Simulation summary

- BaCd2As2 (I4/mmm): HSEsol total magnetic moment 0.00 μB/formula unit
- Li4Fe3NiO8 (R-3m): WC (remark: another spin order may be lower) net moment 5.25 μB/formula unit